r2SCAN meta-GGA run on CaLaPtAu (#38) finished: density of states at the Fermi level with spin-orbit coupling = 0.63 per eV per atom